Computed values

- AsLiO3 [R-3c]: DFT (LDA) cell volume (hexagonal axes) 305.1 Å³, number of atoms in the cell 30
- NiRuSc2Te2 [I-42d]: r2SCAN+rVV10 volume of the unit cell (24 atoms) 467.8 Å³, volume per atom 19.49 Å³